Computed values

crystal, symmetry, theory, result
Ce6IrO12, R-3, SevenNet-l3i5 (machine-learned potential), "unit cell volume (hexagonal axes, Z = 3) 843.1 Å³; volume per atom 14.79 Å³"
Sm2Mg3Cd, R-3m, DFT (r2SCAN), unit cell volume (hexagonal axes) 461.2 Å³; number of atoms in the cell 18; volume per atom 25.62 Å³
Al7PAs5Sb, R3m, DFT-PBEsol, "unit cell volume (hexagonal axes, Z = 3) 979.5 Å³; volume per atom 23.32 Å³"
ordered AlP0.5Sb0.5, R3m, PBE+D3(BJ), "unit cell volume (hexagonal axes, 12 atoms) 292.6 Å³; volume per atom 24.38 Å³"
TiTaNbC3, P4mm, hybrid DFT (HSE06), unit cell volume 128.5 Å³; number of formula units Z 2
Rb2KAu3Bi2, R-3m, DFT (r2SCAN), "unit cell volume (hexagonal axes, 24 atoms) 810.9 Å³"
Au5Sn, C2/m, N12, unit cell volume (Z = 2) 218.7 Å³; volume per atom 18.23 Å³
ordered Ta2Si0.75Ge0.25, P422, DFT-PBEsol, unit cell volume 191.9 Å³; number of atoms in the cell 12; volume per atom 15.99 Å³